DFT results

At the r²SCAN with HSE06 band edges level, interstitial hydrogen (H_i) in Cu2 Ga1 O4 Sc1 (space group #164) shows an unpaired electron number in the q = +1 state of 0.00, an unpaired electron number in the q = 0 state of 1 and an unpaired electron number in the q = -1 state of 0.00.
According to r²SCAN+rVV10 with HSE06 band edges, a magnesium vacancy defect (v_Mg) in magnesium thioaluminate (space group #166) (remark: further charges may be stable) has an unpaired electron number in the q = +1 state of 1, an unpaired electron number in the q = 0 state of 0.00, an unpaired electron number in the q = -1 state of 1 and an unpaired electron number in the q = -2 state of 0.00.
At the r²SCAN+rVV10 with HSE06 band edges level, a chlorine vacancy defect (v_Cl) in Al3 Cl12 Tb1 (space group #151) (site 6c at 0.01 0.18 0.51) shows an unpaired electron number in the q = +1 state of 0.00, an unpaired electron number in the q = 0 state of 1 and an unpaired electron number in the q = -1 state of 0.00.
According to r²SCAN+rVV10 with HSE06 band edges, a silicon vacancy defect (v_Si) in Ba2 Se4 Si1 (space group #11) has an unpaired electron number in the q = +2 state of 0.00, an unpaired electron number in the q = +1 state of 1, an unpaired electron number in the q = 0 state of 0.00, an unpaired electron number in the q = -2 state of 0.00, an unpaired electron number in the q = -3 state of 1 and an unpaired electron number in the q = -4 state of 0.00.